Computed values

1. Fe2HoGe2 (I4/mmm, No. 139): r2SCAN unit-cell volume 165.0 Å³, number of formula units Z 2
2. TiHfO4 (P-4m2, No. 115): revTPSS cell volume (6 atoms) 62.45 Å³
3. FeCr5Se3Te3 (P3m1, No. 156): PET-OMat-S (machine-learned potential) volume of the unit cell 249.9 Å³, number of atoms in the cell 12, volume per atom 20.82 Å³
4. AuSr2As (Fm-3m, No. 225): MS0 unit cell volume (Z = 4) 444.8 Å³, volume per atom 27.80 Å³